Calculated properties

* VW3 (space group Immm): PBEsol+DMFT electronic heat capacity coefficient γ 4.264 mJ/(mol K²)
* TiVAs (space group P4/nmm), (100) surface, 8.9 Å film: PBEsol+DMFT electronic heat capacity coefficient γ 7.977 mJ/(mol K²)
* YTiB4 (space group Immm), on the lattice of YZrB4: PBEsol+DMFT electronic heat capacity coefficient γ 4.332 mJ/(mol K²)
* tetragonal AgNiP (space group P4/nmm), in the unit cell of MgNiP: PBEsol+DMFT electronic heat capacity coefficient γ 5.331 mJ/(mol K²)